Computed values

| formula | space group | system | functional | remark | result |
|---|---|---|---|---|---|
| K3Al2Bi3 | Cmcm | - | r2SCAN+rVV10 | - | ΔE(VB1–VB2) 0.26 eV |
| C14H15NO6 | P-1 | - | r2SCAN+SOC | - | VB spin splitting 0.00 meV; spin-splitting coefficient αVB 0.00 eV Å; CB spin splitting 0.00 meV; spin-splitting coefficient αCB 0.00 eV Å |
| WMo | Fd-3m | isolated Ru solute atom | r2SCAN meta-GGA | - | dissolution energy of ruthenium 0.66 eV; Ru solution enthalpy at saturation 0.73 eV; ΔV per Ru atom -2.1 Å³; Ru–vacancy binding energy 0.41 eV |
| Ga2PN | Pmc2_1 | - | r2SCAN meta-GGA | - | average volume per atom 15.4 Å³ per atom |
| InPS4 | C2/m | - | r2SCAN+rVV10 | - | stiffness coefficient c44 6.9 GPa; stiffness coefficient c55 14.5 GPa; stiffness coefficient c66 28.4 GPa; stiffness coefficient c15 3.5 GPa; stiffness coefficient c25 3.9 GPa; stiffness coefficient c35 -2.9 GPa |
| VCu7Ru | Imm2 | - | r2SCAN meta-GGA | - | N(E) within ~0.4 eV of EF 0.492 states/eV per atom; VRu8–VCu8 mixing energy (I4/mmm endmembers as reference) 13.12 meV/atom |
| Ag12CuIn3 | P4/mmm | -1.2% uniaxial strain along [110] | r2SCAN meta-GGA | doubtful | strain energy Es 0.867 meV/atom |
| double perovskite Ba2LuIrO6 | - | - | r2SCAN meta-GGA | - | Ir atomic magnetic moment μ(Ir) 0.84 μB; O atomic magnetic moment μ(O) 0.12 μB |
| LiYb2Pt2 | Immm | - | r2SCAN meta-GGA | - | net magnetization 0.00 μ_B/atom |
| Sr2Mg2SiGe | Pmc21 | - | DFT (PBEsol) | - | bulk modulus K 45 GPa |
| barium metaantimonate (BaSb2O6) | P-31m | H interstitial | r2SCAN, against HSE06's band edges | - | donor ionization energy 0.95 eV; energy separation between the deepest defect level and the nearest band edge 0.95 eV; formation energy of interstitial H⁺ with the Fermi level at the valence band maximum (H2 gas reference) -2.35 eV |
| PbGe2Si5 | P3m1 | - | DFT-LDA | - | frequency of the lowest Γ-point optical mode (negative values denote imaginary frequencies) 40.68 cm-1 |
| Sn2SbAs | R3m | - | r2SCAN+rVV10 | - | As quadrupolar coupling constant CQ (absolute value) 12.7 MHz; maximum arsenic nuclear quadrupole resonance (NQR) frequency 6.34 MHz |
| Sc6Co2Si | Immm | - | r2SCAN meta-GGA | - | Sc 3d PDOS at EF (states/eV/Sc atom) 0.45; Co 3d PDOS at EF (states/eV/Co atom) 0.24; Si 3p PDOS at EF (states/eV/Si atom) 0.044 |
| CuP10 | P-1 | - | HSE06+SOC | - | σ/τ (undoped, 900 K) 0.00042 ×10¹⁸ per Ω m s |
| Fe3Sn | Pmmn | - | r2SCAN meta-GGA | - | E_form 0.12 eV per atom |
| hafnium(IV) selenite (Hf(SeO3)2) | R3 | temp. 300 K | r2SCAN+rVV10 | - | κph 1.9 W/m·K; κL (isotopically pure) 1.9 W/m·K; κ_lat (grain size 100 nm) 1.5 W/m·K; thermal diffusivity α (lattice only) 0.94 mm²/s; isochoric heat capacity Cv 2.06 MJ/(m³ K); specific-heat-weighted anharmonic phonon linewidth in percent of frequency 6.0 |
| Sr2Ni4ZnSb3 | P-4m2 | - | r2SCAN meta-GGA | - | resistivity–mean free path product along the worst axis 25.4 ×10⁻¹⁶ Ω m² |
| NbCo | Cmcm | - | r2SCAN meta-GGA | - | modulus of elasticity in shear 74.4 GPa; Young's modulus (Y) 198 GPa; Poisson's ratio (μ) 0.33; density 8.78 g/cc; bulk modulus (K) 190 GPa; universal anisotropy index A^U 2.1 |
| Ca2Cu(AsO4)2·2H2O | P21/c | - | HSE06 hybrid DFT | - | calculated energy band gap 4.44 eV |
| Y6Rh2In | Immm | - | r2SCAN meta-GGA | - | modulus of elasticity in shear 29.3 GPa; Young's modulus (Y) 76.6 GPa; Poisson's ratio (μ) 0.30; density 5.99 g/cc; bulk modulus (K) 65.0 GPa; universal anisotropy index A^U 0.09 |
| C14H11BrClNO | P-1 | - | HSE06 hybrid DFT | - | calculated smallest valence-to-conduction band separation at the same k-point 2.92 eV; calculated fundamental gap including spin–orbit effects 2.92 eV |
| Pm-3n Mo3Ga(110) on Amm2 BaTiO3(010) | - | - | r2SCAN+rVV10 with HSE06 band edges | this method failed a lab check: a barrier's change between two metals on one substrate | n-type Schottky barrier 0.113 eV; p-type Schottky barrier 3.40 eV |
| K2Ru(OH)6 | P-1 | - | r2SCAN meta-GGA | - | energy above the hull (EAH) 5 meV/atom; crystal binding energy relative to isolated atoms 3.88 eV per atom; density 3.12 g/cc |